Simulation summary

titanium(III) chloride (space group C2/m) | r2SCAN+U+rVV10 | maximum spin moment within an atomic sphere 0.82 μ_B
MnCoPtZn (space group F-43m) | r²SCAN | maximum spin moment within an atomic sphere 3.79 μ_B
EuLu2O4 (space group Pnma) | r²SCAN | maximum spin moment within an atomic sphere 6.72 μ_B | energy of the most stable non-altermagnetic spin configuration with respect to the most stable altermagnetic one -1.2 meV per magnetic atom
FeRh3 (space group I4/mmm) | r²SCAN | maximum spin moment within an atomic sphere 3.33 μ_B
Sc2CrRh9 (space group P4/mmm) | r²SCAN | maximum spin moment within an atomic sphere 2.69 μ_B
RbCdPuSe3 (space group Cmcm) | r2SCAN+rVV10 | maximum spin moment within an atomic sphere 4.86 μ_B
Ta2Co2In (space group P4/mbm) | r²SCAN | maximum spin moment within an atomic sphere 1.02 μ_B | mean spin splitting ⟨ΔEs⟩ of the filled bands (topmost 1 eV) 0.061 eV | avg. spin splitting (CBM to CBM + 1 eV) 0.084 eV | highest degree of spin polarisation of an electric current 22 % | energy of the most stable non-altermagnetic spin configuration with respect to the most stable altermagnetic one 1.9 meV per magnetic atom
Cs3Ca2PuO6 (space group C2/m) | r2SCAN+U | maximum spin moment within an atomic sphere 2.84 μ_B
NiVO4 (space group Imma) | r2SCAN+U | maximum spin moment within an atomic sphere 0.99 μ_B | energy of the most stable non-altermagnetic spin configuration with respect to the most stable altermagnetic one -2.5 meV per magnetic atom
MoFe2B (space group Cmcm) | r²SCAN | maximum spin moment within an atomic sphere 2.17 μ_B | energy of the most stable non-altermagnetic spin configuration with respect to the most stable altermagnetic one -32 meV per magnetic atom
Cs6Cr2O7 (space group P21/c) | r2SCAN+U | maximum spin moment within an atomic sphere 1.47 μ_B | energy of the most stable non-altermagnetic spin configuration with respect to the most stable altermagnetic one -38 meV per magnetic atom
FeRu6Ga5 (space group Cmmm) | r²SCAN | maximum spin moment within an atomic sphere 3.02 μ_B
Ba2SrCo2O6 (space group R-3m) | r2SCAN+U | maximum spin moment within an atomic sphere 2.70 μ_B
BaCuTe2O7 (space group Ama2) | r²SCAN | maximum spin moment within an atomic sphere 0.67 μ_B | energy of the most stable non-altermagnetic spin configuration with respect to the most stable altermagnetic one -19 meV per magnetic atom
lithium nickelate (space group P21/c) | r2SCAN+U | maximum spin moment within an atomic sphere 0.99 μ_B | energy of the most stable non-altermagnetic spin configuration with respect to the most stable altermagnetic one -2.6 meV per magnetic atom